Q: What does DFT (r2SCAN) give for ScNbSi2O8 (space group #119) (temperature: 300 K)?
A: The third- to second-order force ratio F3/F2 in percent at classical thermal displacements is 12, the percentage share of four-phonon interactions in the scattering of heat-conducting phonons is 4 and the percentage of lattice thermal conductivity from wave-like tunnelling is 3.

Q: What does hybrid DFT (HSE06) give for the americium vanadium oxide Am5V2O12 (space group #12)?
A: The theoretical spin-resolved band gap (one channel) is 2.80 eV.

Q: What does r²SCAN+U give for NiSbO(PO4)2 (space group #62)?
A: The P–O nearest-neighbor distance is 1.52 angstrom, the Ni–O nearest-neighbor distance is 1.85 angstrom and the Sb–O nearest-neighbor distance is 1.92 angstrom.

Task: estimate the DFT (r2SCAN) result for Ba2Au2Al6Ge3 (space group I4mm).
Answer: bulk modulus B0 60 GPa

Q: What does DFT (PBEsol) give for the gallium antimonide GaSb (space group #205) ((111) biaxial strain, ε = -0.8%)?
A: The theoretical bandgap is 0.0 eV.
Experiment gives unstrained GaSb (zincblende, F-43m) a band gap of 0.75 eV (300 K).

Q: What does r²SCAN+rVV10 give for a self-trapped electron in CuInTe2 (space group I-42d) (remark: no self-trapped carrier was found)?
A: The trapping energy is 0.00 eV.

Task: estimate the r²SCAN on a learned potential's paths result for interstitial zinc diffusion in zinc gallium oxide ZnGa2O4 (space group #74) (ion charge: 2, path: the easiest).
Answer: barrier height for migration 0.10 eV

Task: estimate the DFT (r2SCAN) result for the 121Sb Mössbauer spectrum of RbTiSbO4 (space group P21/m).
Answer: δ(Sb) relative to InSb -2.41 mm/s, e²qQ for Sb 14.65 mm/s, main component Vzz of the EFG tensor at Sb -33.4 ×10²¹ V/m² and EFG asymmetry parameter η at the Sb site 0.15

Task: estimate the r²SCAN+rVV10 result for Zn4As8O7 (space group #143).
Answer: mass per unit volume 4.36 g cm⁻³, ΔE vs. competing phases 114 meV per atom and cohesive energy per atom 3.64 eV/atom

Q: What does r²SCAN+rVV10 shifted to the HSE06 gap give for the gadolinium yttrium iodide GdYI6 (space group #5)?
A: The static refractive index n(0) is 2.06, the ion-clamped dielectric constant is 4.24, the n(589 nm) is 2.14, the birefringence Δn at long wavelengths is 0.032, the Δn at 589 nm is 0.042 and the Abbe number (νd) is 17.

Q: What does DFT (r2SCAN) give for the ε-FeSi (210) surface (space group #198)?
A: The surface energy per unit area is 2.1 J/m².

Task: estimate the r²SCAN+rVV10 shifted to the HSE06 gap result for the cesium zinc oxide Cs4ZnO3 (space group #14).
Answer: nb(589 nm) 1.90, refractive index (589 nm, 56° from c) 1.92 and principal refractive index at 589 nm (31° from a) 1.97

Q: What does PET-OMat-S (machine-learned potential) give for CaNiPN (space group #129)?
A: The bulk modulus B0 is 123 GPa.

Q: What does DFT (r2SCAN) give for the barium molybdenum bismuth oxide BaMoBiO6 (space group #149) (in the BaMoSbO6 lattice)?
A: The lowest zone-centre optic mode frequency (negative when imaginary) is 18.09 cm⁻¹.

Q: What does DFT (LDA) give for C3H9ClSi (space group #11)?
A: The theoretical bandgap is 6.5 eV.

Q: What does r²SCAN+rVV10 give for a (0001) slab of calcium tin telluride Ca4Sn3Te7 (space group #166)?
A: The surface energy per unit area is 0.4 J/m².